Calculated properties

Ga4P4Se3S13 (P1) was studied in r2SCAN+rVV10, where its volume of the unit cell equals 575.0 Å³, its number of formula units Z equals 1 and its volume per atom equals 23.96 Å³. stishovite (SiO2) was studied in DFT-PBE, where its volume of the unit cell equals 48.40 Å³ and its number of formula units Z equals 2. zinc blende InSb was studied in DFT-PBEsol, where its volume of the unit cell equals 277.1 Å³ and its number of atoms in the cell equals 8. tetragonal In2GaTe3 (I4/mmm, tetragonal) was studied in PET-OMAD-S (machine-learned potential), where its volume of the unit cell equals 331.1 Å³, its number of formula units Z equals 2 and its volume per atom equals 27.59 Å³. Within DFT-r2SCAN, orthorhombic SrAg5In2 (Immm, orthorhombic) is found to have a volume of the unit cell (Z = 2) of 365.8 Å³. Within PW91, cubic SrTl (Pm-3m, cubic) is found to have a volume of the unit cell (2 atoms) of 69.03 Å³. orthorhombic NbTa (Cmmm, orthorhombic) was studied in MS2, where its volume of the unit cell equals 71.36 Å³ and its number of atoms in the cell equals 4. Within DFT-PBEsol, orthorhombic La2Au4Zn2GaSn (C222, orthorhombic) is found to have a volume of the unit cell of 425.1 Å³ and a number of atoms in the cell of 20. Within DFT-r2SCAN, epsilon-FeSi-type NiSi is found to have a volume of the unit cell (8 atoms) of 89.00 Å³ and a volume per atom of 11.12 Å³. Mg3SSeTe (P3m1) was studied in DFT (LDA), where its volume of the unit cell (6 atoms) equals 161.1 Å³ and its volume per atom equals 26.84 Å³. tetragonal Pb2SbBr (P4/mmm, tetragonal) was studied in PET-MAD-S 1.6 (machine-learned potential), where its volume of the unit cell (Z = 1) equals 133.0 Å³. monoclinic HfTiWVO8 (Pm, monoclinic) was studied in DFT-PBEsol, where its volume of the unit cell equals 214.5 Å³ and its number of atoms in the cell equals 12. Within r2SCAN+U, orthorhombic Li2CrCl4 (Cmce, orthorhombic) is found to have a volume of the unit cell of 547.1 Å³ and a number of atoms in the cell of 28. hexagonal LaNi2Al3 (P6/mmm, hexagonal) was studied in DFT-r2SCAN, where its volume of the unit cell (6 atoms) equals 101.0 Å³. orthorhombic KThPt2 (Pmmn, orthorhombic) was studied in r2SCAN+rVV10, where its volume of the unit cell (8 atoms) equals 209.9 Å³. orthorhombic CsErCdSe3 (Cmcm, orthorhombic) was studied in r2SCAN+rVV10, where its volume of the unit cell equals 733.4 Å³ and its number of formula units Z equals 4.